Task: estimate the r2SCAN result for WPt5 in Cmmm.
Answer: elastic constant (C44) 86.1 GPa, elastic constant (C55) 129 GPa and elastic constant (C66) 109 GPa

Task: estimate the r2SCAN with spin–orbit coupling result for electrons as charge carriers in CdC₅ONH₅Cl₂ in C2/c, No. 15.
Answer: Seebeck coefficient at 600 K (doping 1e+18 per cm³) -738 μV/K, Seebeck coefficient at 600 K (doping 1e+19 per cm³) -539 μV/K, Seebeck coefficient at 600 K (doping 1e+20 per cm³) -340 μV/K and Seebeck coefficient at 600 K (doping 1e+21 per cm³) -134 μV/K

Q: What does r2SCAN give for BaMgSi in Pnma, No. 62 (300 K)?
A: The lattice thermal conductivity (a) is 2.5 W/(m K), the lattice thermal conductivity (b) is 3.0 W/(m K) and the lattice thermal conductivity (c) is 1.6 W/(m K).

Q: What does LDA give for N2SeS2O2 in C2/c (at 2 GPa)?
A: The lowest optical phonon at the zone centre (negative if imaginary) is 54.25 cm⁻¹.

Q: What does r2SCAN+rVV10 give for AuH₅K₇ in Cmcm, No. 63?
A: The states at the Fermi level per eV per atom of its element (Au 5d) is 0.009 and the states at the Fermi level per eV per atom of its element (H 1s) is 0.052.

Task: estimate the r2SCAN result for CaIn3 in I4/mmm.
Answer: mean Bader basin volume (Ca) 14.7 Å³ and mean Bader basin volume (In) 30.1 Å³

Q: What does r2SCAN give for In₂S₈Zn₅ in I4̄m2, No. 119 (600 K)?
A: The frequency below which heat is carried (50%) is 40 cm-1 and the frequency below which heat is carried (90%) is 70 cm-1.

Task: estimate the HSE06+D3(BJ) result for a free-standing 2D crystal of Pt₂STe₃ in C2/m, No. 12 (layer count 2).
Answer: surface ionization energy 4.77 eV

Q: What does r2SCAN shifted to the HSE06 gap give for F₆KLiPb in P3̄1c, No. 163?
A: The refractive index at long wavelengths is 1.46, the electronic permittivity is 2.12, the refractive index at 589 nm is 1.47, the birefringence at long wavelengths is 0.022, the birefringence at 589 nm is 0.024 and the Abbe number is 47.

Measurements on PtS2 (P-3m1) find a band gap of 0.95 eV (layer-type structure).
Task: estimate the r2SCAN+D3(BJ)+SOC result for 1T-platinum disulfide.
Answer: calculated widest gap near the Fermi level 0.800 eV and calculated gap between filled and empty levels 0.800 eV

Task: estimate the r2SCAN+U result for Cs₂F₇Np in C2/c, No. 15.
Answer: magnetisation 0.13 T

Task: estimate the r2SCAN result for Mn₂₃Tb₆ in Fm3̄m, No. 225.
Answer: electrons outside the atoms per formula unit 0.19

Q: What does r2SCAN give for K2NaNbOF5 in I4mm?
A: The Neel temperature is 0.51 K, the mean field temperature is 1.2 K, the Curie Weiss temperature is -1.2 K, the magnon bandwidth is 0.63 meV and the fastest magnon speed is 0.41 km/s.

As measured, CuMnO2 (C2/m) has a density of 5.34 g/cm³ (crednerite).
Q: What does r2SCAN+U give for CuMnO2 in C2/m?
A: The energy above hull is 0.0 meV/atom and the density is 5.40 g/cm³.

Q: What does r2SCAN give for the (01-12) surface of K2SrCr2O8 in R-3m (ending in O over K, from the bulk band edges)?
A: The surface ionization energy is 7.08 eV.

Task: estimate the r2SCAN result for CrGe₂ in I4/mmm, No. 139.
Answer: net magnetic moment 0.00 μB/atom

Task: estimate the r2SCAN result for Ba₆IrSr in C2/c, No. 15.
Answer: elastic constant (C11) 21.4 GPa, elastic constant (C12) 3.7 GPa, elastic constant (C13) 3.7 GPa, elastic constant (C22) 17.3 GPa, elastic constant (C23) 6.2 GPa and elastic constant (C33) 18.0 GPa

Task: estimate the r2SCAN+rVV10 with HSE06 band edges result for I-42m Cu2ZnGeS4(001) on P-43m Cu3NbS4(100).
Answer: valence offset (film less substrate) 0.764 eV and conduction offset (film less substrate) -0.153 eV

Task: estimate the r2SCAN result for Cu₅HfPd₆ in Cmmm, No. 65.
Answer: plasma frequency 4.64 eV, rms Fermi velocity 5.96 ×10⁵ m/s, resistivity times mean free path 14.7 ×10⁻¹⁶ Ω m², lowest plasma frequency 4.13 eV, highest plasma frequency 4.93 eV and resistivity times mean free path along best axis 13.3 ×10⁻¹⁶ Ω m²

Task: estimate the r2SCAN result for Ag12GaAl3 in P4/mmm.
Answer: unscreened plasma energy of free electrons 7.87 eV, least unscreened plasma energy over polarisations 7.78 eV, plasmonic quality −ε1/ε2 at 633 nm 1.8, sunlight absorbed by an opaque piece 18 %, daylight through a 10 nm film 37 % and width of hyperbolic range 0.00 eV

Q: What does r2SCAN+rVV10 with HSE06 band edges give for P-3m1 MgBr2(0001) on R-3m NaHoS2(0001) (remark: 4f levels left out)?
A: The valence offset (film less substrate) is -4.02 eV and the conduction offset (film less substrate) is -1.67 eV.

Task: estimate the HSE06 result for AgAsO₄Zn in I4̄, No. 82.
Answer: volume 15.2 Å³/atom

Task: estimate the r2SCAN result for Ca₂Ir₃Sn₅ in Cmc2₁, No. 36.
Answer: states at the Fermi level 0.52 per eV per atom

Q: What does r2SCAN+D3(BJ)-ATM give for C₄HfNbTi₂ (010) in Cm, No. 8 (7.8 Å thick film)?
A: The density of states within about 0.2 eV of the Fermi level is 0.276 states/eV per atom.

Q: What does r2SCAN give for AgZr₈ in I4/mmm, No. 139?
A: The nearest neighbours (Zr–Ag) is 3.05 Å and the nearest neighbours (Zr–Zr) is 3.08 Å.

Task: estimate the r2SCAN result for Li4Sr3Ge2N6 in C2/m.
Answer: rms displacement at 298 K (Li, a) 0.111 Å, rms displacement at 298 K (Li, b) 0.118 Å, rms displacement at 298 K (Li, c) 0.109 Å, rms displacement at 298 K (Sr, a) 0.096 Å, rms displacement at 298 K (Sr, b) 0.104 Å and rms displacement at 298 K (Sr, c) 0.096 Å

Q: What does r2SCAN with HSE06 band edges give for V_F in AlBaFO₄Sr₂ in I4/mcm, No. 140?
A: The zero phonon line (hole capture at charge 0) is 3.20 eV, the mean phonon energy (hole capture at charge 0) is 44 meV and the emission peak if radiative (hole capture at charge 0) is 2.27 eV.

Task: estimate the rVV10 result for I₆Li₂Te in P3̄1m, No. 162.
Answer: lowest optical phonon at the zone centre (negative if imaginary) 46.77 cm⁻¹

Q: What does r2SCAN give for Cd₂Pb₂S₃Te in Pm, No. 6 (uniaxial [010] strain of +4.5%, laterally clamped)?
A: The static dielectric constant is 20.4.

Task: estimate the r2SCAN with HSE06 band edges result for Ba on Pd's site in BaPdTeO6 in P312 (remark: further charges may be stable).
Answer: transition level above valence band (-1/-2) 1.72 eV and transition level below conduction band (-1/-2) 1.60 eV

Task: estimate the HSE06 with spin–orbit coupling result for free holes in AgGaSnTe₄ in I4̄, No. 82.
Answer: Seebeck coefficient at 600 K (doping 1e+18 per cm³) 480 μV/K, Seebeck coefficient at 600 K (doping 1e+19 per cm³) 295 μV/K, Seebeck coefficient at 600 K (doping 1e+20 per cm³) 163 μV/K and Seebeck coefficient at 600 K (doping 1e+21 per cm³) 75 μV/K

Task: estimate the PBEsol result for Al₄Ru₅Ta in P4/mmm, No. 123.
Answer: lowest optical phonon at the zone centre (negative if imaginary) 69.07 cm⁻¹, resistivity from phonons at 300 K (in the basal plane) 10.07 μΩ cm, resistivity from phonons at 300 K (along c) 31.17 μΩ cm, electron-phonon coupling constant λ 0.362 and electrons' mean free path at 300 K 9.867 nm